DFT results

Calculations on tetragonal Ni₂CrV (I4̄m2) with r²SCAN yield a unit cell volume of 94.32 Å³ and a number of formula units Z of 2.

With MACE-MPA-0 (machine-learned potential), we obtain for rhombohedral PtMo₃Se₈ (R3̄) a unit cell volume (hexagonal axes) of 696.6 Å³, a number of formula units Z of 3 and a volume per atom of 19.35 Å³.

With r²SCAN, we obtain for orthorhombic Ga₅Ni₂Y (Immm) a unit cell volume (16 atoms) of 255.4 Å³ and a volume per atom of 15.96 Å³.

With GGA-PBEsol, we obtain for Sn3As4 (P-43m) a unit cell volume of 189.0 Å³ and a number of atoms in the cell of 7.